First-principles data

| Crystal | Space group | System | Method | Result |
|---|---|---|---|---|
| Fe1 Nb1 Sn2 | I4mm | - | r²SCAN | largest local spin moment inside an integration sphere 2.27 μB |
| MoAl5 | R-3c | (0001) surface, ending in MoAl2 over 3 Al and, on the other side, ending in 3 Al over MoAl2 | r²SCAN | surface energy averaged over both terminations 1.60 J/m^2; mean direction-averaged surface stress (tensile positive) 4.1 N/m |
| CaCdAsH | P63mc | +1% uniaxial strain along [11-20] | r²SCAN | lowest zone-center optical phonon frequency (negative if imaginary) 59.60 cm⁻¹; ⟨ε$_∞$⟩ 8.183; direction-averaged n(0) 2.861 |
| GePoO4 | I41/a | - | r²SCAN | formation energy from the elements -1.45 eV/atom |